First-principles data

crystal	space group	method	remark	B/G	longitudinal sound velocity [km/s]	transverse acoustic velocity [km/s]	Debye velocity [km/s]	Debye characteristic temperature [K]	κL,min [W/m-K]
β-Cs2SO4	-	r2SCAN	-	2.10	3.23	1.74	1.94	212	0.50
orthorhombic Ba2Ga3Si	Fmmm, no. 69	r2SCAN	metallic, and in good metals electrons carry most of the heat	1.20	4.42	2.77	3.05	300	0.60